With DFT (r2SCAN), we obtain for WTi4N5 (space group I4/m) a total magnetic moment per formula unit of 0.00 μB. Calculations on Al4Ni15Mo (space group P4/mmm) with DFT (PBE) yield a total magnetic moment per formula unit of 1.44 μB. With PBE+U, we obtain for Fe2OCl2 (space group Fddd) a total magnetic moment per formula unit of 0.00 μB. Calculations on VPdRb2S4 (space group Fddd) with r2SCAN+rVV10 yield a total magnetic moment per formula unit of 0.00 μB. Calculations on NiFePd2Co6 (space group Amm2) with DFT (r2SCAN) (remark: another spin order may be lower) yield a total magnetic moment per formula unit of 14.89 μB. Calculations on K5TeO6 (space group C2/m) with DFT (r2SCAN) yield a total magnetic moment per formula unit of 1.00 μB. With DFT (r2SCAN), we obtain for Mg2AgH (space group I-4m2) a total magnetic moment per formula unit of 0.00 μB. With r2SCAN+rVV10, we obtain for Mg2SnSe4 (space group Pnma) a total magnetic moment per formula unit of 0.00 μB. Calculations on dolomite-type MnSnB2O6 with DFT (r2SCAN) yield a total magnetic moment per formula unit of 0.00 μB. Calculations on MoLiO2 (space group C2/m) with r2SCAN+U yield a total magnetic moment per formula unit of 0.00 μB. With hybrid DFT (HSE06), we obtain for 2H-NbLiSe2 a total magnetic moment per formula unit of 0.00 μB. Calculations on NbTiTe4 (space group P2/m) with r2SCAN+rVV10 yield a total magnetic moment per formula unit of 0.00 μB. Calculations on NbHfC2 (space group P63/mmc) with DFT (r2SCAN) yield a total magnetic moment per formula unit of 0.00 μB. With r2SCAN+U, we obtain for PbCoSe2O8 (space group C2/m) a total magnetic moment per formula unit of 0.00 μB. With DFT (r2SCAN), we obtain for Cu2Ac4Te3 (space group C2/m) a total magnetic moment per formula unit of 0.00 μB. Calculations on Sr5AuBi3 (space group P63/mcm) with r2SCAN+rVV10 yield a total magnetic moment per formula unit of 0.00 μB. With DFT (r2SCAN), we obtain for Ni5Co3Sc2 (space group R3m) (remark: the magnetic order is undecided) a total magnetic moment per formula unit of 6.26 μB. With r2SCAN+rVV10, we obtain for SnBaP (space group P4/nmm) a total magnetic moment per formula unit of 0.00 μB. With DFT (PBE), we obtain for NiPtMn2 (space group P4/mmm) (remark: not the ground state) a total magnetic moment per formula unit of 8.12 μB. With r2SCAN+rVV10, we obtain for Bi4InSe7 (space group C2/m) a total magnetic moment per formula unit of 0.00 μB. With DFT (r2SCAN), we obtain for ReGdO4Br2 (space group I-4m2) a total magnetic moment per formula unit of 0.00 μB. With DFT (r2SCAN), we obtain for Hf2NbMn (space group P4/mmm) a total magnetic moment per formula unit of 0.00 μB. Calculations on LaYbO3 (space group Pnma) with DFT (r2SCAN) yield a total magnetic moment per formula unit of 1.0 μB. Calculations on BiTlCl6 (space group C2/m) with optB86b-vdW yield a total magnetic moment per formula unit of 0.00 μB.